According to r²SCAN+rVV10, YSeS in No. 14 has an intermediate-to-maximum principal plasma frequency ratio of 0.73.

According to DFT-r2SCAN, Na$_5$Pt$_3$B in No. 189 has an intermediate-to-maximum principal plasma frequency ratio of 0.40.

According to r²SCAN+rVV10, Na$_2$SnBi in No. 123 has an intermediate-to-maximum principal plasma frequency ratio of 1.